Simulation summary

Q: What does RPBE give for CsCl-type PdMg?
A: The DOS within ~0.2 eV of EF is 0.430 states/eV per atom, the Drude plasma energy ħω_p averaged over directions is 7.492 eV and the bulk resistivity × MFP, directional mean is 8.262 10⁻¹⁶ Ω m².

Q: What does DFT (r2SCAN) give for RhNiSr2O6 (space group Fm-3m, cubic)?
A: The mass per unit volume is 6.05 g cm⁻³, the ΔE vs. competing phases is 60 meV/atom and the E_coh is 4.91 eV atom⁻¹.

Q: What does r2SCAN+rVV10 give for Sn2Hg3K2F12 (space group C2/m, monoclinic)?
A: The E_form is -2.46 eV atom⁻¹.

Task: estimate the DFT (r2SCAN) result for Li3NbO4 (lithium orthoniobate) (space group I-42m, tetragonal) (non-spin-polarized).
Answer: E_form -2.58 eV atom⁻¹